Crystal	Space group	Method	Result
Zr2Ru5AlSi2	P4/mbm	r²SCAN	per-atom electron population of the occupied Zr(4d) states 2.8; band center ε_4d − EF of occupied Zr states -2.57 eV; per-atom electron population of the occupied Ru(4d) states 7.5; band center ε_4d − EF of occupied Ru states -2.58 eV; per-atom electron population of the occupied Al(3p) states 2.1; band center ε_3p − EF of occupied Al states -3.03 eV
intermetallic LaAu4Zn2	I4/mmm, No. 139	r²SCAN	per-atom electron population of the occupied La(5d) states 2.5; band center ε_5d − EF of occupied La states -3.28 eV; per-atom electron population of the occupied La(4f) states 0.2; band center ε_4f − EF of occupied La states -2.77 eV; per-atom electron population of the occupied Au(5d) states 9.7; band center ε_5d − EF of occupied Au states -4.87 eV
tungsten iron boride (WFe22B6)	F-43m, No. 216	r²SCAN	per-atom electron population of the occupied W(5d) states 5.0; band center ε_5d − EF of occupied W states -3.26 eV; per-atom electron population of the occupied Fe(3d) states 6.7; band center ε_3d − EF of occupied Fe states -2.80 eV; per-atom electron population of the occupied B(2p) states 2.9; band center ε_2p − EF of occupied B states -4.41 eV
Na4MoO2N2	P-1, No. 2	r²SCAN	per-atom electron population of the occupied Mo(4d) states 3.8; centre of gravity of the occupied Mo 4d states with respect to the top of the valence band -3.66 eV; per-atom electron population of the occupied O(2p) states 5.1; centre of gravity of the occupied O 2p states with respect to the top of the valence band -2.99 eV; per-atom electron population of the occupied N(2p) states 4.2; centre of gravity of the occupied N 2p states with respect to the top of the valence band -1.42 eV
Cu2NiO4	I41/a	r²SCAN+U	per-atom electron population of the occupied Cu(3d) states 9.1; centre of gravity of the occupied Cu 3d states with respect to the top of the valence band -4.49 eV; per-atom electron population of the occupied Ni(3d) states 8.1; centre of gravity of the occupied Ni 3d states with respect to the top of the valence band -3.05 eV; per-atom electron population of the occupied O(2p) states 5.0; centre of gravity of the occupied O 2p states with respect to the top of the valence band -3.25 eV
indium vanadium chloride (In4VCl6)	P4/mnc, No. 128	r²SCAN+U+rVV10	per-atom electron population of the occupied In(5s) states 1.8; centre of gravity of the occupied In 5s states with respect to the top of the valence band -2.82 eV; per-atom electron population of the occupied In(5p) states 0.9; per-atom electron population of the occupied V(3d) states 3.6; centre of gravity of the occupied V 3d states with respect to the top of the valence band -0.99 eV; per-atom electron population of the occupied Cl(3p) states 5.4
Ba4Sn2O	P21/m	r²SCAN	per-atom electron population of the occupied O(2p) states 5.2; band center ε_2p − EF of occupied O states -4.00 eV
Cu6AgSn	P-6m2	r²SCAN	per-atom electron population of the occupied Sn(5p) states 3.4; band center ε_5p − EF of occupied Sn states -4.22 eV
RbBa2Os3O12	R-3m	r²SCAN	per-atom electron population of the occupied Rb(4p) states 5.9; band center ε_4p − EF of occupied Rb states -10.29 eV; per-atom electron population of the occupied Ba(5p) states 5.9; band center ε_5p − EF of occupied Ba states -12.70 eV; per-atom electron population of the occupied Os(5d) states 5.0; band center ε_5d − EF of occupied Os states -5.75 eV
SrLaCuGaO5	Cm, No. 8	r²SCAN+U	per-atom electron population of the occupied Ga(4s) states 0.5; centre of gravity of the occupied Ga 4s states with respect to the top of the valence band -6.21 eV; per-atom electron population of the occupied Ga(4p) states 0.8; centre of gravity of the occupied Ga 4p states with respect to the top of the valence band -3.90 eV; per-atom electron population of the occupied O(2p) states 5.0; centre of gravity of the occupied O 2p states with respect to the top of the valence band -2.78 eV
LaNi2B2C	I4/mmm	r²SCAN	per-atom electron population of the occupied B(2p) states 2.5; band center ε_2p − EF of occupied B states -4.53 eV; per-atom electron population of the occupied C(2p) states 3.3; band center ε_2p − EF of occupied C states -4.74 eV
zirconium ruthenium germanide (ZrRuGe)	Ima2, No. 46	r²SCAN	per-atom electron population of the occupied Ge(4p) states 2.9; band center ε_4p − EF of occupied Ge states -3.53 eV